Computed values

AlBPSb (P3m1, No. 156) was studied in DFT (LDA), where its lowest zone-center optical phonon frequency (negative if imaginary) equals 87.47 cm⁻¹.